Simulation summary

Crystal; Method; Result
film of Co2FeAl(110) on CaZrO3(100); r²SCAN+rVV10; "shortest distance across 1.93 Å; interface dipole 1.33 eV"
P63/mmc RhTe(10-11) on Pmn21 Cu2MgSiSe4(010); r²SCAN+rVV10; shortest distance across 2.48 Å
film of TmTl(111) on Pr2O2Se(0001); r²SCAN+rVV10; "shortest distance across 2.03 Å; interface dipole 0.54 eV"
film of Nb3Sn(100) on CsPbF3(100); r²SCAN+rVV10; "shortest distance across 2.01 Å; interface dipole 0.0312 eV"